{"formula": "Sc3PtN", "sg": "Cmcm, orthorhombic", "xc": "DFT-r2SCAN", "energy above hull (E_hull) [meV atom⁻¹]": 99, "atomisation energy per atom [eV atom⁻¹]": 5.91, "crystallographic density Dx [g/cc]": 6.91, "ΔEf with SOC [eV atom⁻¹]": -1.396}
{"formula": "Cs2U2S5", "sg": "Cmce, orthorhombic", "xc": "r²SCAN+rVV10", "energy above hull (E_hull) [meV atom⁻¹]": 0.0, "atomisation energy per atom [eV atom⁻¹]": 4.98, "crystallographic density Dx [g/cc]": 6.06, "ΔEf with SOC [eV atom⁻¹]": -1.764}
{"formula": "double perovskite Ba2SmSbO6", "xc": "DFT-r2SCAN", "remark": "4f levels left out", "energy above hull (E_hull) [meV atom⁻¹]": 0.0, "crystallographic density Dx [g/cc]": 6.86, "ΔEf with SOC [eV atom⁻¹]": -2.889, "experimental value": "density 6.901 g/cm³"}
{"formula": "Na4Pt3O8", "sg": "R-3m, rhombohedral", "xc": "DFT-r2SCAN", "energy above hull (E_hull) [meV atom⁻¹]": 42, "atomisation energy per atom [eV atom⁻¹]": 4.09, "crystallographic density Dx [g/cc]": 7.07, "ΔEf with SOC [eV atom⁻¹]": -1.170}
{"formula": "C12H24Si3", "sg": "Fdd2, orthorhombic", "xc": "r²SCAN+rVV10", "energy above hull (E_hull) [meV atom⁻¹]": 142, "atomisation energy per atom [eV atom⁻¹]": 4.29, "crystallographic density Dx [g/cc]": 1.05}
{"formula": "CaAgF5", "sg": "P-1", "xc": "DFT-r2SCAN", "energy above hull (E_hull) [meV atom⁻¹]": 77, "atomisation energy per atom [eV atom⁻¹]": 3.77, "crystallographic density Dx [g/cc]": 3.56}
{"formula": "AcScO3", "sg": "Imma, orthorhombic", "xc": "DFT-r2SCAN", "energy above hull (E_hull) [meV atom⁻¹]": 0.0, "atomisation energy per atom [eV atom⁻¹]": 7.03, "crystallographic density Dx [g/cc]": 7.66, "ΔEf with SOC [eV atom⁻¹]": -3.815}
{"formula": "Ba2InAsS5", "sg": "Cmc21", "xc": "r²SCAN+rVV10", "energy above hull (E_hull) [meV atom⁻¹]": 50, "atomisation energy per atom [eV atom⁻¹]": 4.24, "crystallographic density Dx [g/cc]": 4.48}
{"formula": "NaSr3TaO6", "sg": "R-3c, rhombohedral", "xc": "DFT-r2SCAN", "energy above hull (E_hull) [meV atom⁻¹]": 0.0, "atomisation energy per atom [eV atom⁻¹]": 5.91, "crystallographic density Dx [g/cc]": 5.83, "ΔEf with SOC [eV atom⁻¹]": -3.047}
{"formula": "NaCr5S8", "sg": "Cm, monoclinic", "xc": "DFT-r2SCAN", "energy above hull (E_hull) [meV atom⁻¹]": 13, "atomisation energy per atom [eV atom⁻¹]": 4.11, "crystallographic density Dx [g/cc]": 3.52}
{"formula": "RbNa2AlH6", "sg": "R3, rhombohedral", "xc": "DFT-r2SCAN", "energy above hull (E_hull) [meV atom⁻¹]": 63, "atomisation energy per atom [eV atom⁻¹]": 2.29, "crystallographic density Dx [g/cc]": 1.94}
{"formula": "Ca3VN3", "sg": "Cmcm", "xc": "DFT-r2SCAN", "energy above hull (E_hull) [meV atom⁻¹]": 0.0, "atomisation energy per atom [eV atom⁻¹]": 4.88, "crystallographic density Dx [g/cc]": 3.20}
{"formula": "Rb2ReH9", "sg": "P-62m, hexagonal", "xc": "DFT-r2SCAN", "energy above hull (E_hull) [meV atom⁻¹]": 0.0, "atomisation energy per atom [eV atom⁻¹]": 2.83, "crystallographic density Dx [g/cc]": 3.72, "ΔEf with SOC [eV atom⁻¹]": -0.314}
{"formula": "TlGeF3", "sg": "P21/m, monoclinic", "xc": "r²SCAN+rVV10", "energy above hull (E_hull) [meV atom⁻¹]": 75, "atomisation energy per atom [eV atom⁻¹]": 3.98, "crystallographic density Dx [g/cc]": 5.98, "ΔEf with SOC [eV atom⁻¹]": -2.125}
{"formula": "NpO2(CO3)", "sg": "Imm2", "xc": "r²SCAN+rVV10", "energy above hull (E_hull) [meV atom⁻¹]": 0.0, "atomisation energy per atom [eV atom⁻¹]": 6.18, "crystallographic density Dx [g/cc]": 5.92, "ΔEf with SOC [eV atom⁻¹]": -2.355}
{"formula": "Pb3Cu3(PO4)4", "sg": "C2/c, monoclinic", "xc": "DFT-r2SCAN", "energy above hull (E_hull) [meV atom⁻¹]": 0.0, "atomisation energy per atom [eV atom⁻¹]": 4.92, "crystallographic density Dx [g/cc]": 5.62, "ΔEf with SOC [eV atom⁻¹]": -1.834}